Computed values

Q: What does r²SCAN+U shifted to the HSE06 gap give for LiMnTiO4 (C2/c)?
A: The n(0) is 2.12, the optical permittivity ε_opt is 4.48, the refractive index at 589 nm is 2.21, the long-wavelength birefringence is 0.222, the birefringence value (Δn) at λ = 589 nm is 0.258 and the Abbe's number is 13.